First-principles data

Calculations on MnO2 [Fm-3m] with DFT (LDA) (remark: another spin order may be lower) yield a magnetic moment of 1.00 μB/formula unit.

With DFT-PBEsol, we obtain for MnFe2Ni [P4mm] (remark: doubtful; another spin order may be lower) a total magnetic moment per formula unit of 2.60 μB.

With r2SCAN+rVV10, we obtain for MgF2 [I41/amd] a total spin moment of 0.00 μB/formula unit.

Calculations on Al1 O1 Ti3 [Cmcm] with DFT-r2SCAN yield a net moment per formula unit of 0.00 μB.

With DFT-r2SCAN, we obtain for Ge1 V1 Y1 [P4/nmm] a magnetic moment per formula unit of 0.6 μB.

Calculations on Hg1 K6 Se3 Te1 [P63mc] with r2SCAN+rVV10 yield a magnetic moment of 0.00 μB per formula unit.

With DFT-r2SCAN, we obtain for La3 O10 Os2 [C2/m] a magnetic moment of 0.00 μB/formula unit.

Calculations on Br6 Rb3 Sc1 [P21/c] with r2SCAN+rVV10 yield a total magnetic moment of 0.00 μB per formula unit.

Calculations on Co4 La3 Lu1 Sn2 [Amm2] with DFT-PBEsol (remark: another spin order may be lower) yield a net magnetic moment of 1.19 μB per formula unit.

Calculations on Ni1 Pt1 [R-3m] with MS2 yield a total spin moment per formula unit of 1.13 μB.

Calculations on Cu1 Li1 S1 [P-42m] with DFT-r2SCAN yield a total magnetic moment per formula unit of 0.00 μB.

Calculations on Li3NiCoMnO6 [C2] with AM05 (remark: in its own antiferromagnetic order) yield a magnetic moment of 0.00 μB/formula unit.

Calculations on C7 Sc5 W2 [C2/m] with r2SCAN+rVV10 yield a total magnetic moment per formula unit of 0.00 μB.

Calculations on Fe4 S1 Te3 [P4mm] with PBE+D3(BJ) (remark: other calculations of this phase find no net moment) yield a total spin moment of 4.52 μB/formula unit.

Calculations on Al1 Cr2 Cu1 Te6 [R3] with DFT (LDA) (remark: another spin order may be lower) yield a magnetic moment of 5.17 μB per formula unit.

Calculations on Co1 F6 Ga1 Li1 [P321] with DFT-r2SCAN (remark: another spin order may be lower) yield a net moment of 3.01 μB/formula unit.

With r2SCAN+rVV10, we obtain for Ge2 O7 W1 [P21] a total spin moment of 0.00 μB per formula unit.

Calculations on Fe5 Ga1 Pt6 [Immm] with DFT-r2SCAN yield a total spin moment of 18.17 μB/formula unit.

With r2SCAN+rVV10, we obtain for I4 Mg1 Sn1 [P-31m] a net moment of 0.00 μB/formula unit.

With DFT-PBEsol, we obtain for As1 Ir3 Mg2 [P63/mmc] a magnetic moment of 0.00 μB/formula unit.

Calculations on MgBeSe2 [I-42d] with DFT-r2SCAN yield a magnetic moment of 0.00 μB per formula unit.

With DFT-r2SCAN, we obtain for Cu3 Mg2 O10 V2 [P-3m1] a total spin moment per formula unit of 0.00 μB.

With WC, we obtain for antiperovskite Mn3InC [Pm-3m] (remark: other calculations of this phase find no net moment) a total magnetic moment per formula unit of 4.34 μB.

With DFT-r2SCAN, we obtain for ThMn3Ga2 [P6/mmm] a magnetic moment per formula unit of 0.00 μB.